{"formula": "NaBr·2H2O", "sg": "P21/c", "xc": "HSE06", "computed E_gap [eV]": 5.74}
{"formula": "Al8SbAs7", "sg": "F-43m", "case": "C on As's site, site 24g at 0.5 0.25 0.25, in the growth that favours it most", "xc": "r²SCAN with HSE06 band edges", "midgap formation energy [eV]": 1.24}
{"formula": "Sc12Co5Sn", "sg": "Immm", "xc": "r2SCAN", "minimum Co–Co interatomic distance [Å]": 2.15, "nearest-neighbour Sc–Co distance [Å]": 2.49, "nearest-neighbour Sc–Sn distance [Å]": 3.12}
{"formula": "La2GeI2", "sg": "R-3m", "case": "sheet, 1-layer slab", "xc": "rVV10", "energy of cleavage [J/m^2]": 0.28}
{"formula": "V3(PO4)4", "sg": "C2/c", "xc": "r²SCAN+U+rVV10", "V 3d electron count per atom (filled states)": 2.9, "centre of gravity of the occupied V 3d states with respect to the top of the valence band [eV]": -3.99, "P 3p electron count per atom (filled states)": 1.1, "centre of gravity of the occupied P 3p states with respect to the top of the valence band [eV]": -6.20, "O 2p electron count per atom (filled states)": 4.9, "centre of gravity of the occupied O 2p states with respect to the top of the valence band [eV]": -4.24}
{"formula": "NiV2O4(SeO3)2", "sg": "P-1", "xc": "r²SCAN+U", "E_f [eV/atom]": -1.60}
{"formula": "Nb2Ni4Zn3", "sg": "P-3m1", "xc": "r2SCAN", "Im ε_inter at ħω = 0.5 eV": 54, "Im ε_inter at ħω = 0.75 eV": 29, "Im ε_inter at ħω = 1 eV": 27, "Im ε_inter at ħω = 1.25 eV": 24, "Im ε_inter at ħω = 1.5 eV": 24, "Im ε_inter at ħω = 2 eV": 25}
{"formula": "HfTiMo6", "sg": "Cmmm", "xc": "MACE-MPA-0 (machine-learned potential)", "remark": "without LO-TO splitting", "ω_max(Γ) [cm^-1]": 254}
{"formula": "tetragonal Ag2CdI4", "sg": "I-42m", "case": "biaxial ε∥ = -2.4%, (100) plane", "xc": "r2SCAN", "lattice parameter c [Å]": 12.40, "crystal density [g cm⁻³]": 5.230, "mean nearest-neighbor separation [Å]": 2.822, "distance from silver to the closest atom in its first coordination shell [Å]": 2.835, "maximum first-shell bond length around silver [Å]": 2.842, "strain perpendicular to the (100) plane [%]": 3.245}
{"formula": "LaPuN2I", "sg": "P21/m", "xc": "r²SCAN shifted to the HSE06 gap", "principal refractive index at 589 nm (29° from a)": 2.55, "n(589 nm) at 12° from c": 3.04, "real part of the refractive index for E ∥ b at 589 nm": 3.44}
{"formula": "MnTe (0001) on top of Ag3AsSe3 (11-20)", "xc": "r²SCAN+rVV10 with HSE06 band edges", "barrier height for holes going from MnTe to Ag3AsSe3 [eV]": 0.34, "barrier height for electrons going from Ag3AsSe3 to MnTe [eV]": 0.05}
{"formula": "HgGa4P4S", "sg": "R3m", "xc": "HSE06", "cell volume per atom [Å^3/atom]": 21.3}